C14H12N2O10Pd [No. 2] / r²SCAN+rVV10 / H–O nearest-neighbor distance 0.98 Å / H–C nearest-neighbor distance 1.08 Å / C–O nearest-neighbor distance 1.22 Å / N–C nearest-neighbor distance 1.34 Å / Pd–O nearest-neighbor distance 1.99 Å
In3Al [No. 123] / r2SCAN / In–Al nearest-neighbor distance 3.10 Å / In–In nearest-neighbor distance 3.15 Å